DFT results

Pb$_{2}$SnNb$_{3}$O$_{9}$ in P$\bar{3}$m1 by PBEsol → cell volume 196.9 Å³, number of formula units Z 1
VCr2Pd8 in C2/m by r²SCAN → unit cell volume 323.0 Å³, number of atoms in the cell 22
PuBr3 in Cmcm by rVV10 → unit cell volume 480.3 Å³, number of formula units Z 4
orthorhombic calcium dibromide by r²SCAN → unit cell volume (Z = 2) 198.0 Å³